Computed values

V2Pt9Au in P4/mmm was studied in r²SCAN + spin-orbit coupling, where its magnetic anisotropy constant K equals 4.19 MJ/m³ and its magnetocrystalline energy equals 2.4 meV per magnetic atom.